| crystal | symmetry | functional | elastic constant (C11) [GPa] | elastic constant (C12) [GPa] | elastic constant (C13) [GPa] | elastic constant (C22) [GPa] | elastic constant (C23) [GPa] | elastic constant (C33) [GPa] |
|---|---|---|---|---|---|---|---|---|
| TiV2C2 | Immm, No. 71 | r²SCAN | 478 | 71.2 | 106 | 591 | 91.4 | 345 |